{"compound": "delafossite copper aluminum dioxide", "space_group": "R-3m, rhombohedral", "system": "temperature: 300", "method": "Boltzmann equation in r²SCAN", "mean relative phonon linewidth at 300 K (BTE, r2SCAN) [%]": 1.80, "relative coherence contribution to the lattice thermal conductivity at 300 K (BTE, r2SCAN) [%]": 0.24}